Simulation summary

YLa2Si6N11 (No. 100); first-order quasi-harmonic phonons in HSE06 (with r2SCAN's k-mesh correction); orientationally averaged CLTE at T = 300 K calculated with HSE06: 3.3 ppm/K; mean αL (HSE06, 300–1000 K): 4.6 ppm/K; HSE06 Grüneisen parameter γ at 300 K: 0.73; HSE06 thermal pressure coefficient at 300 K: 1.53 MPa/K; B_Reuss at 300 K from HSE06: 153.4 GPa; specific heat at constant pressure at 300 K calculated with HSE06: 310 J/(mol K)
RhFeTi2 (No. 123); DFT (r2SCAN); hull distance: 0.0 meV per atom; cohesive energy: 5.43 eV atom⁻¹; electronic density of states at the Fermi level N(EF): 0.58 per eV per atom; bare electronic specific heat coefficient γ: 5.44 mJ/(mol K²); density ρ: 7.55 g cm⁻³
spinel FeCo2S4; DFT (r2SCAN); heat capacity at 50 K and constant volume: 17.5 J/(mol K); heat capacity at 100 K and constant volume: 65.8 J/(mol K); heat capacity at 200 K and constant volume: 128.8 J/(mol K); heat capacity at 298 K and constant volume: 151.2 J/(mol K); heat capacity at 600 K and constant volume: 168.0 J/(mol K); heat capacity at 1000 K and constant volume: 172.2 J/(mol K)
CoW2 (No. 69); DFT-PBEsol; lowest ω_opt(Γ) (< 0 if imaginary): 97.48 cm-1; mean linear thermal expansivity at 300 K: 6.115 ppm/K; thermodynamic Grüneisen parameter γth at 300 K: 1.972; heat capacity Cp at 300 K: 72.45 J/(mol K); entropy at 298.15 K: 98.22 J/(mol K)
CuBa3Si2 (No. 62); DFT (r2SCAN); hull distance: 100 meV per atom; cohesive energy: 3.54 eV atom⁻¹; electronic density of states at the Fermi level N(EF): 0.57 per eV per atom; bare electronic specific heat coefficient γ: 8.10 mJ/(mol K²); density ρ: 4.51 g cm⁻³
Rh3Sr2Sb2 (No. 12); DFT (r2SCAN); hull distance: 118 meV per atom; cohesive energy: 4.20 eV atom⁻¹; electronic density of states at the Fermi level N(EF): 0.54 per eV per atom; bare electronic specific heat coefficient γ: 8.96 mJ/(mol K²); density ρ: 7.33 g cm⁻³; formation energy with SOC: -0.627 eV atom⁻¹
GeSi2C3 (No. 36); r2SCAN+rVV10, harmonic, at constant volume; harmonic phonon specific heat Cph at 298 K using the r2SCAN functional: 85.2 J/(mol K)
Sr2CuZn7 (P-4m2); DFT (r2SCAN); hull distance: 37 meV per atom; cohesive energy: 1.98 eV atom⁻¹; electronic density of states at the Fermi level N(EF): 0.48 per eV per atom; bare electronic specific heat coefficient γ: 11.3 mJ/(mol K²); density ρ: 5.86 g cm⁻³
Cu3PdHf2 (No. 99); DFT (r2SCAN); hull distance: 26 meV per atom; cohesive energy: 5.09 eV atom⁻¹; electronic density of states at the Fermi level N(EF): 0.33 per eV per atom; bare electronic specific heat coefficient γ: 4.68 mJ/(mol K²); density ρ: 11.74 g cm⁻³; formation energy with SOC: -0.337 eV atom⁻¹
fergusonite NbErO4; DFT (r2SCAN); 50 K vibrational entropy: 7.2 J/(mol K); 100 K vibrational entropy: 29.4 J/(mol K); 200 K vibrational entropy: 77.4 J/(mol K); 298 K vibrational entropy: 118.2 J/(mol K); 600 K vibrational entropy: 207.0 J/(mol K); 1000 K vibrational entropy: 279.6 J/(mol K)
Al3Mn (No. 59); DFT (r2SCAN); hull distance: 20 meV per atom; cohesive energy: 3.70 eV atom⁻¹; electronic density of states at the Fermi level N(EF): 0.21 per eV per atom; bare electronic specific heat coefficient γ: 1.96 mJ/(mol K²); density ρ: 3.93 g cm⁻³ [measured: Al3Mn (phase not stated): density = 3.896 g/cm³ (X-ray)]
ScAu2Al (Fm-3m); DFT (r2SCAN); heat capacity at 50 K and constant volume: 46.8 J/(mol K); heat capacity at 100 K and constant volume: 72.0 J/(mol K); heat capacity at 200 K and constant volume: 90.4 J/(mol K); heat capacity at 298 K and constant volume: 95.2 J/(mol K); heat capacity at 600 K and constant volume: 98.8 J/(mol K); heat capacity at 1000 K and constant volume: 99.2 J/(mol K)